Simulation summary

| compound | symmetry | theory | E_above_hull [meV atom⁻¹] | atomization energy per atom [eV atom⁻¹] | density of states at the Fermi energy [per eV per atom] | bare electronic specific heat coefficient γ [mJ/(mol K²)] | ρ_calc [g/cc] | formation energy per atom including spin-orbit coupling [eV atom⁻¹] |
|---|---|---|---|---|---|---|---|---|
| Ag3Ba3Sn8 | #12 | DFT-r2SCAN | 88 | 3.29 | 0.31 | 10.4 | 6.96 | -0.380 |
| Rb2CdU2Se6 | C2/m | r2SCAN+rVV10 | 26 | 4.23 | 0.24 | 6.2 | 5.73 | -1.397 |